r²SCAN gives Ru3Ge (No. 194) a cell volume (8 atoms) of 109.9 Å³.
r2SCAN+rVV10 predicts that K2Cu3S2Br (No. 166) has a cell volume (hexagonal axes, 24 atoms) of 617.3 Å³ and a volume per atom of 25.72 Å³.